Computed values

When monoclinic In₃Ag₂La₂ [C2/m] is calculated with r2SCAN, the cell volume V (14 atoms) is 359.8 Å³. When monoclinic CrAsS₄ [C2/m] is calculated with rVV10, the volume of the conventional unit cell (Z = 4) is 511.3 Å³ and the volume per atom is 21.31 Å³. When monoclinic In₄Rh₂YLa [C2/m] is calculated with r2SCAN, the cell volume V (Z = 4) is 719.1 Å³. We ran PET-MAD-S 1.6+D3(BJ) (machine-learned potential) on beta-lead dioxide [P4₂/mnm] and found that its unit-cell volume (6 atoms) is 84.30 Å³ and its volume per atom is 14.05 Å³.